Simulation summary

Calculations on CsHg₂VBr₈ [P1̄] with HSE06 yield a calculated minimum direct band gap of 2.55 eV and a calculated band gap including spin-orbit coupling of 2.54 eV.
Calculations on Ba₃Tm₂OsO₉ [P3̄m1] with HSE06 (remark: 4f levels left out) yield a calculated minimum direct band gap of 1.14 eV.
With HSE06, we obtain for SiSe₂ [I4/mcm] a calculated minimum direct band gap of 2.51 eV and a calculated band gap including spin-orbit coupling of 2.51 eV. Measurements on SiSe2 (phase not stated) find a band gap of 2.4 eV.
With HSE06, we obtain for Li₂Cd(CN₂)₂ [P3̄m1] a calculated minimum direct band gap of 4.39 eV, a crystallographic density D_x of 3.21 g/cm3 and an energy relative to competing phases of 55 meV atom⁻¹.